DFT results

* SrPtNpO6 (P-31c, #163): r2SCAN shifted to the HSE06 gap onset of direct absorption at 1 per μm 3.09 eV, theoretical onset above band gap 0.17 eV, onset of direct absorption at 10 per μm 3.51 eV, direct absorption at 589 nm 0.00 per μm, efficiency of an ideal solar cell 0.5 μm thick by direct absorption 3.6 %